DFT results

formula  space group  theory  result
AlPO4  Pnma  r2SCAN+U  conventional cell volume 242.9 Å³; number of formula units Z 4
Ca2MgTe3  C2/m  r2SCAN+rVV10  unit-cell volume 719.3 Å³; number of formula units Z 4
MgGeSb2  I-42d  DFT (r2SCAN)  volume of the conventional unit cell 503.1 Å³; number of atoms in the cell 16
CsRbLiSb  P21/m  DFT (r2SCAN)  unit cell volume 331.4 Å³; number of atoms in the cell 8
sulvanite Cu3NbSe4  P-43m  hybrid DFT (HSE06)  cell volume V (Z = 1) 188.7 Å³
ordered Sn0.8Ge0.2S  R-3m  DFT-PBEsol  volume of the unit cell (hexagonal axes, 30 atoms) 680.5 Å³; volume per atom 22.68 Å³
B19 WIr  -  DFT (r2SCAN)  unit-cell volume 59.50 Å³; number of atoms in the cell 4; volume per atom 14.88 Å³
Cs2AsCl5  I4mm  DFT (r2SCAN)  volume of the conventional unit cell 560.6 Å³; number of atoms in the cell 16; volume per atom 35.04 Å³